Calculated properties

Ba₂ZrON₂ (#129) (gap: HSE06, wavelength: 193, period: 100, width: 30, height: 150) was studied in r2SCAN with the gap of HSE06, with independent particles, where its film RI at 193 nm equals 2.39 and its imaginary refractive index k of the film at 193 nm equals 1.06.